[r²SCAN] Al2MnNi (No. 123) (remark: doubtful): unit-cell volume = 50.78 Å³, number of formula units Z = 1, volume per atom = 12.69 Å³
[r²SCAN] AuNi2Sn (No. 216): unit-cell volume (Z = 4) = 237.0 Å³
[revPBE] zinc-blende InSb (F-43m): unit-cell volume (8 atoms) = 300.0 Å³
[PET-OMAD-S (machine-learned potential)] NaIn3P2Se2 (P-4m2): unit-cell volume (8 atoms) = 223.0 Å³
[PBEsol] barium magnesium tungstate (No. 139): unit-cell volume = 264.6 Å³, number of formula units Z = 2, volume per atom = 13.23 Å³
[r²SCAN] ordered Ga0.5Al0.5N (No. 156): unit-cell volume = 43.66 Å³, number of atoms in the cell = 4
[LDA] MgYSn2 (P4/mmm): unit-cell volume = 93.46 Å³, number of formula units Z = 1
[PBE] CuGa2InO4 (No. 187): unit-cell volume (8 atoms) = 99.63 Å³
[r²SCAN] BaCu2S3Sr (No. 107): unit-cell volume = 354.2 Å³, number of atoms in the cell = 14
[SevenNet-0+D3(BJ) (machine-learned potential)] MoWS4 (C2/m): unit-cell volume (24 atoms) = 412.8 Å³
[r²SCAN+U] BiCu2O6P (No. 62): unit-cell volume = 477.6 Å³, number of formula units Z = 4, volume per atom = 11.94 Å³
[PET-OMat-S (machine-learned potential)] Be3ZnS2Se2 (R3m): unit-cell volume (hexagonal axes) = 416.2 Å³, number of atoms in the cell = 24, volume per atom = 17.34 Å³
[HSE06+D3] Ga3SSe2 (No. 156): unit-cell volume (12 atoms) = 287.6 Å³, volume per atom = 23.97 Å³
[rMS-RPBEl] WSb4 (C2/c): unit-cell volume = 533.0 Å³, number of atoms in the cell = 20
[r²SCAN] AuCoS2 (No. 166): unit-cell volume (hexagonal axes, Z = 3) = 201.9 Å³, volume per atom = 16.82 Å³
[r²SCAN] strontium hafnate (No. 62): unit-cell volume = 272.8 Å³, number of atoms in the cell = 20
[r²SCAN+U] crichtonite-type BaMn3O38Ti18: unit-cell volume (hexagonal axes) = 1980 Å³, number of atoms in the cell = 180, volume per atom = 11.00 Å³
[r²SCAN] CrTe2Tl (No. 164): unit-cell volume (4 atoms) = 116.4 Å³
[r²SCAN] Ag5Al3 (C2/m): unit-cell volume = 263.5 Å³, number of formula units Z = 2
[r²SCAN] La6Ag2N (P21/c): unit-cell volume = 543.2 Å³, number of atoms in the cell = 18
[SevenNet-l3i5 (machine-learned potential)] Al12NbTaTi2 (No. 47): unit-cell volume = 255.4 Å³, number of formula units Z = 1
[PET-MAD-S 1.6 (machine-learned potential)] ordered Ta0.5Nb0.5N (No. 164): unit-cell volume = 129.6 Å³, number of atoms in the cell = 12, volume per atom = 10.80 Å³
[r²SCAN+rVV10] AgRbSe3Zr (No. 11): unit-cell volume (Z = 2) = 321.7 Å³
[PBEsol] CuPd6 (No. 148): unit-cell volume (hexagonal axes, Z = 3) = 297.4 Å³, volume per atom = 14.16 Å³
[r²SCAN] CrF2Sn2Te2 (No. 115) (remark: not the ground state): unit-cell volume (Z = 1) = 162.9 Å³
[r²SCAN+D4] Sc2Ti2O7 (C2/m): unit-cell volume = 285.8 Å³, number of formula units Z = 2, volume per atom = 12.99 Å³
[PBEsol] C2WZr (No. 166): unit-cell volume (hexagonal axes) = 135.5 Å³, number of atoms in the cell = 12, volume per atom = 11.29 Å³
[PET-OMat-S (machine-learned potential)] YSc2AlN4 (I-4m2): unit-cell volume = 189.1 Å³, number of atoms in the cell = 16, volume per atom = 11.82 Å³
[r²SCAN+D3(BJ)-ATM] Cu3N (Pm-3m): unit-cell volume = 53.77 Å³, number of formula units Z = 1, volume per atom = 13.44 Å³
[r²SCAN] Li4O3 (No. 187): unit-cell volume = 55.72 Å³, number of formula units Z = 1, volume per atom = 7.960 Å³
[PET-MAD-S 1.6 (machine-learned potential)] rhombohedral IKO3 (No. 160): unit-cell volume (hexagonal axes, 15 atoms) = 264.5 Å³
[Stillinger-Weber (force field)] CdS2Zn (No. 186): unit-cell volume = 177.2 Å³, number of formula units Z = 2